First-principles data

Calculations on Ba3Fe2ZnO9 (P-3m1) with HSE06 hybrid DFT yield a total magnetic moment of 6.03 μB per formula unit.
Calculations on NaMnSb (P4/nmm) with HSE06 hybrid DFT yield a total magnetic moment of 0.00 μB per formula unit.
Calculations on BaSn(AsO4)2 (P321) with r2SCAN meta-GGA yield a total magnetic moment of 0.00 μB per formula unit.
With r2SCAN meta-GGA, we obtain for hexagonal Sr3PbV2O9 (P-62c) a total magnetic moment of 0.00 μB per formula unit.
Calculations on tetragonal RaAcTl2 (P4/mmm) with r2SCAN meta-GGA yield a total magnetic moment of 0.00 μB per formula unit.
With DFT (PBEsol), we obtain for monoclinic NaV2O5 (P21/m) a total magnetic moment of 0.00 μB per formula unit.
Calculations on orthorhombic K2Li2Te5 (Cmcm) with r2SCAN+rVV10 yield a total magnetic moment of 0.00 μB per formula unit.
Calculations on tetragonal CaB2S4 (I-4) with r2SCAN+rVV10 yield a total magnetic moment of 0.00 μB per formula unit.
With r2SCAN+U, we obtain for monoclinic ZnNiP4O12 (C2/c) a total magnetic moment of 0.00 μB per formula unit.
Calculations on orthorhombic CsUAuSe3 (Cmcm) with HSE06 hybrid DFT yield a total magnetic moment of 2.00 μB per formula unit.
Calculations on Hg2Si5O12 (P-4) with DFT (PBE) yield a total magnetic moment of 0.00 μB per formula unit.
With vdW-DF-cx, we obtain for VHg (R-3m) (remark: not the ground state) a total magnetic moment of 0.57 μB per formula unit.
Calculations on rhombohedral LaNiO3 with DFT (PBEsol) yield a total magnetic moment of 0.24 μB per formula unit.
Calculations on orthorhombic Lu3GeSe2 (Immm) with r2SCAN+rVV10 yield a total magnetic moment of 0.00 μB per formula unit.
Calculations on NbFe4Al5 (C2/m) with DFT (PBEsol) yield a total magnetic moment of 0.00 μB per formula unit.
With r2SCAN+rVV10, we obtain for kesterite Ag2ZnGeSe4 a total magnetic moment of 0.00 μB per formula unit.
Calculations on orthorhombic LaCuSn2 (Cmcm) with r2SCAN meta-GGA yield a total magnetic moment of 0.00 μB per formula unit.
Calculations on rhombohedral MgGeWN4 (R3) with r2SCAN meta-GGA yield a total magnetic moment of 0.00 μB per formula unit.
With r2SCAN meta-GGA, we obtain for triclinic Li2MgGa4Te8 (P1) a total magnetic moment of 0.00 μB per formula unit.
With r2SCAN+rVV10, we obtain for rhombohedral KNaMg2H3F3 (R-3m) a total magnetic moment of 0.00 μB per formula unit.
Calculations on cubic Fe2CrGe (Fm-3m) with r2SCAN meta-GGA yield a total magnetic moment of 0.00 μB per formula unit.
With r2SCAN meta-GGA, we obtain for rhombohedral Mn2HgC (R-3m) (remark: another spin order may be lower) a total magnetic moment of 5.40 μB per formula unit.
With r2SCAN+rVV10, we obtain for monoclinic CuZrSbO5 (Pc) a total magnetic moment of 0.00 μB per formula unit.
With r2SCAN meta-GGA, we obtain for rhombohedral V6Au4Al2C3 (R-3m) a total magnetic moment of 0.00 μB per formula unit.